Computed values

non-crystalline Ge<sub>50</sub>S<sub>35</sub>Sn<sub>15</sub> by r2SCAN+rVV10 (remark: a learned potential made the glass) → vibrational contribution to the entropy at 300 K 4.27 k_B per atom, phonon zero-point energy 32.2 meV/atom
non-crystalline As<sub>5</sub>Se<sub>37</sub>Te<sub>58</sub> by r2SCAN+rVV10 (remark: a learned potential made the glass) → vibrational contribution to the entropy at 300 K 5.88 k_B per atom, phonon zero-point energy 19.1 meV/atom
Sc<sub>4</sub>Co<sub>3</sub>Ga (P4/mmm) by r2SCAN → distance to the convex hull 20 meV/atom, cohesive energy per atom 4.54 eV per atom, D(E<sub>F</sub>) 0.52 per eV per atom, bare Sommerfeld coefficient 9.84 mJ/(mol K²), density ρ 5.32 g/cm³
non-crystalline As<sub>31</sub>Ge<sub>28</sub>Se<sub>25</sub>Te<sub>16</sub> by r2SCAN+rVV10 (remark: a learned potential made the glass) → vibrational contribution to the entropy at 300 K 4.87 k_B per atom, phonon zero-point energy 26.6 meV/atom
BaAgAuSiTe<sub>4</sub> (C2) by r2SCAN+rVV10 → C<sub>V</sub> at 50 K 112.0 J/(mol K), C<sub>V</sub> at 100 K 156.0 J/(mol K), C<sub>V</sub> at 200 K 183.2 J/(mol K), C<sub>V</sub> at 298 K 191.2 J/(mol K), C<sub>V</sub> at 600 K 197.6 J/(mol K), C<sub>V</sub> at 1000 K 198.4 J/(mol K)
La<sub>2</sub>Cl<sub>5</sub> (P2<sub>1</sub>/m) by r2SCAN+rVV10 → C<sub>V</sub> at 50 K 55.3 J/(mol K), C<sub>V</sub> at 100 K 117.6 J/(mol K), C<sub>V</sub> at 200 K 156.1 J/(mol K), C<sub>V</sub> at 298 K 165.9 J/(mol K), C<sub>V</sub> at 600 K 172.2 J/(mol K), C<sub>V</sub> at 1000 K 173.6 J/(mol K)
NpCm2O6 (P-3m1) by r2SCAN+U → D(E<sub>F</sub>) 0.36 per eV per atom, bare Sommerfeld coefficient 1.01 ×10⁻⁴ k_B/K per atom, density ρ 11.45 g/cm³, net magnetic moment 15 μB per formula unit, N(E<sub>F</sub>) including spin-orbit coupling 0.41 per eV per atom
NbIrCuAl (F-43m) by PBEsol+DMFT → γ<sub>el</sub> 0.540 mJ/(mol K²)